First-principles data

We ran HSE06 hybrid DFT on Na₂Fe(HPO₃)₂ (Pnma, orthorhombic) and found that its theoretical minimum direct band gap is 4.10 eV.
We ran r2SCAN+U on Co₂Nb₂O₇ (C2/m, monoclinic) and found that its theoretical minimum direct band gap is 2.90 eV.
We ran HSE06 hybrid DFT on K4OF2 (Pbam) and found that its theoretical minimum direct band gap is 3.30 eV and its theoretical band gap in the presence of spin-orbit coupling is 3.19 eV.
We ran HSE06 hybrid DFT on ZrSnF₆ (P2/c, monoclinic) and found that its theoretical minimum direct band gap is 5.03 eV, its theoretical band gap in the presence of spin-orbit coupling is 4.99 eV and its theoretical direct gap Eg,dir with spin-orbit coupling included is 4.99 eV.
We ran r2SCAN meta-GGA on tetragonal PbVO₃ and found that its theoretical minimum direct band gap is 1.33 eV.
We ran HSE06 hybrid DFT on In₈Ga₆O₂₁ (P6₃/m, hexagonal) and found that its theoretical minimum direct band gap is 3.22 eV and its theoretical band gap in the presence of spin-orbit coupling is 3.14 eV.
When Gd₂UO₆ (P-3m1, trigonal) is calculated with HSE06 hybrid DFT, the theoretical minimum direct band gap is 3.45 eV.
We ran HSE06 hybrid DFT on Nd₂O₂(O₂) (C2/m, monoclinic) (remark: 4f levels left out) and found that its theoretical minimum direct band gap is 5.48 eV.
We ran HSE06 hybrid DFT on BaC2O4 (P-1) and found that its theoretical minimum direct band gap is 5.05 eV and its theoretical band gap in the presence of spin-orbit coupling is 4.88 eV.
We ran HSE06 hybrid DFT on CdSb6S8I4 (P-1) and found that its theoretical minimum direct band gap is 2.25 eV, its theoretical band gap in the presence of spin-orbit coupling is 2.00 eV and its theoretical direct gap Eg,dir with spin-orbit coupling included is 2.08 eV.
When Na₄WO₅ (P-1, triclinic) is calculated with HSE06 hybrid DFT, the theoretical minimum direct band gap is 5.06 eV, the theoretical band gap in the presence of spin-orbit coupling is 4.98 eV and the theoretical direct gap Eg,dir with spin-orbit coupling included is 5.00 eV.
When pseudowollastonite (CaSiO3) (C2/c) is calculated with HSE06 hybrid DFT, the theoretical minimum direct band gap is 6.54 eV.
When CoTiO3 (R-3) is calculated with PBE0, the theoretical minimum direct band gap is 4.56 eV.
We ran HSE06 hybrid DFT on KSi (P-43n, cubic) and found that its theoretical minimum direct band gap is 1.82 eV, its ρ_calc is 1.78 g/cm^3 and its energy relative to competing phases is -57 meV per atom.
We ran HSE06 hybrid DFT on Ag₃SbO₄ (C222₁, orthorhombic) and found that its theoretical minimum direct band gap is 1.30 eV.
When Tl₂InAlS₄ (Pmn2₁, orthorhombic) is calculated with r2SCAN+rVV10, the theoretical minimum direct band gap is 1.69 eV and the theoretical band gap in the presence of spin-orbit coupling is 1.47 eV.
We ran HSE06 hybrid DFT on TaO(AsO4) (Pnma) and found that its theoretical minimum direct band gap is 4.76 eV, its theoretical band gap in the presence of spin-orbit coupling is 4.70 eV and its theoretical direct gap Eg,dir with spin-orbit coupling included is 4.70 eV.
When Na₂₆ScNb₇O₃₂ (P1, triclinic) is calculated with HSE06 hybrid DFT, the theoretical minimum direct band gap is 4.37 eV.
When PdSiTe2 (I-42d) is calculated with HSE06+D3, the theoretical minimum direct band gap is 0.42 eV, the ρ_calc is 6.27 g/cm^3 and the energy relative to competing phases is 312 meV per atom.
When CsRb₂Br₃ (P-3m1, trigonal) is calculated with HSE06 hybrid DFT, the theoretical minimum direct band gap is 5.52 eV, the theoretical band gap in the presence of spin-orbit coupling is 5.35 eV and the theoretical direct gap Eg,dir with spin-orbit coupling included is 5.35 eV.
When V₂O₃F₃ (P1, triclinic) is calculated with r2SCAN+U, the theoretical minimum direct band gap is 1.02 eV.
When C₁₂H₁₆CuN₂O₈ (P-1, triclinic) is calculated with HSE06 hybrid DFT, the theoretical minimum direct band gap is 4.45 eV.
When AgZn₃GaS₅ (P1, triclinic) is calculated with HSE06 hybrid DFT, the theoretical minimum direct band gap is 2.86 eV and the theoretical band gap in the presence of spin-orbit coupling is 2.86 eV.
When Na₄IrO₄ (I4/m, tetragonal) is calculated with HSE06 hybrid DFT, the theoretical minimum direct band gap is 2.42 eV.
We ran HSE06 hybrid DFT on NaSi19C18H15 (P1) and found that its theoretical minimum direct band gap is 2.92 eV.
When (NH4)2SnF6 (P-3m1) is calculated with HSE06 hybrid DFT, the theoretical minimum direct band gap is 7.85 eV, the theoretical band gap in the presence of spin-orbit coupling is 7.85 eV and the theoretical direct gap Eg,dir with spin-orbit coupling included is 7.85 eV.
We ran HSE06 hybrid DFT on CdZnTe₂ (Cm, monoclinic) and found that its theoretical minimum direct band gap is 1.83 eV, its theoretical band gap in the presence of spin-orbit coupling is 1.55 eV and its theoretical direct gap Eg,dir with spin-orbit coupling included is 1.55 eV.
When Zn3InAlSe6 (R3) is calculated with HSE06 hybrid DFT, the theoretical minimum direct band gap is 2.35 eV and the theoretical band gap in the presence of spin-orbit coupling is 2.27 eV.
We ran r2SCAN+U+rVV10 on Tl₂MnBr₄ (P2₁/m, monoclinic) and found that its theoretical minimum direct band gap is 3.69 eV and its theoretical band gap in the presence of spin-orbit coupling is 3.14 eV.
We ran HSE06 hybrid DFT on CaO₃ (Aea2, orthorhombic) and found that its theoretical minimum direct band gap is 4.68 eV and its theoretical band gap in the presence of spin-orbit coupling is 4.68 eV.
When SnMo₂Se₅ (P-1, triclinic) is calculated with r2SCAN+rVV10, the theoretical minimum direct band gap is 0.76 eV.
We ran r2SCAN meta-GGA on La₂ZnZrO₆ (R-3, rhombohedral) and found that its theoretical minimum direct band gap is 4.28 eV.